DFT results

Cd2Hg2ZnTe5 (R3m) was studied in optB88-vdW, where its volume of the conventional unit cell (hexagonal axes) equals 1072 Å³, its number of formula units Z equals 3 and its volume per atom equals 35.75 Å³.
Sr<sub>2</sub>AlTaO<sub>6</sub> (No. 123) was studied in SevenNet-l3i5+D3(BJ) (machine-learned potential), where its cell volume V equals 121.5 Å³, its number of formula units Z equals 1 and its volume per atom equals 12.15 Å³.
Within r²SCAN, DyNiB<sub>4</sub> (No. 139) is found to have a volume of the unit cell (Z = 8) of 478.1 Å³.
Within r²SCAN, Fr<sub>2</sub>K<sub>2</sub>BrCl<sub>3</sub> (No. 6) is found to have a unit cell volume (8 atoms) of 314.1 Å³.